Calculated properties

We ran DFT-r2SCAN on K₂Li₂PtO₄ (space group No. 12) (remark: without LO-TO splitting) and found that its ω_max(Γ) is 714 cm⁻¹.
We ran DFT-r2SCAN on ilmenite-type ZnTiO3 (space group R-3) (remark: without LO-TO splitting) and found that its ω_max(Γ) is 704 cm⁻¹.
When Cu2GeS3 (space group Cmc21) is calculated with DFT-r2SCAN (remark: without LO-TO splitting), the ω_max(Γ) is 404 cm⁻¹.
We ran DFT-r2SCAN on Ge7Si9 (space group P3m1) (remark: without LO-TO splitting) and found that its ω_max(Γ) is 491 cm⁻¹.